Computed values

Within PBE+D3(BJ), zinc-blende indium phosphide in F-43m, no. 216 is found to have a unit cell volume (8 atoms) of 203.5 Å³.
Ga3P2As in I-4m2, no. 119 was studied in MACE-MPA-0 (machine-learned potential), where its unit cell volume equals 261.2 Å³ and its number of atoms in the cell equals 12.
Within HSE06, TaRh2Zn in I4/mmm is found to have a unit cell volume of 115.7 Å³ and a number of atoms in the cell of 8.
Cu2GeTeSe2 in Cmc2_1, no. 36 was studied in r²SCAN+rVV10, where its unit cell volume (Z = 4) equals 547.9 Å³.
Within MACE-MPA-0 (machine-learned potential), Ca2SbPO6 in Fm-3m, no. 225 is found to have a unit cell volume of 494.8 Å³ and a number of atoms in the cell of 40.
ScZrN2 in P6_3/mmc, no. 194 was studied in r2SCAN, where its unit cell volume (Z = 2) equals 93.68 Å³.
Hg3Zn3Se4Te2 in P3m1, no. 156 was studied in r2SCAN, where its unit cell volume equals 335.6 Å³ and its number of atoms in the cell equals 12.
Within r2SCAN, Li3Nd2HoS6 in C2/m, no. 12 is found to have a unit cell volume of 517.2 Å³, a number of atoms in the cell of 24 and a volume per atom of 21.55 Å³.
BaSr5Ga4 in C2/m, no. 12 was studied in r2SCAN, where its unit cell volume equals 719.4 Å³, its number of formula units Z equals 2 and its volume per atom equals 35.97 Å³.
La2Sc3RuSn2 in P4/mmm, no. 123 was studied in r2SCAN, where its unit cell volume (16 atoms) equals 422.7 Å³.
Within rigid-ion Morse (force field), MgZnGeO4 in Cm, no. 8 is found to have a unit cell volume (Z = 4) of 335.2 Å³.
A15 V3Ir in Pm-3n, no. 223 was studied in r²SCAN+D4, where its unit cell volume (8 atoms) equals 106.8 Å³.
Within HSE06, Na4SiO4 in Cmcm is found to have a unit cell volume (36 atoms) of 460.1 Å³ and a volume per atom of 12.78 Å³.
Within r2SCAN, simple cubic tin is found to have a unit cell volume of 28.57 Å³ and a number of atoms in the cell of 1.
FeB-type lanthanum monosilicide was studied in r²SCAN+rVV10, where its unit cell volume (8 atoms) equals 205.0 Å³.
Within PET-MAD-S 1.6 (machine-learned potential), SrHfCl2 in P-3m1 is found to have a unit cell volume of 85.54 Å³ and a number of atoms in the cell of 4.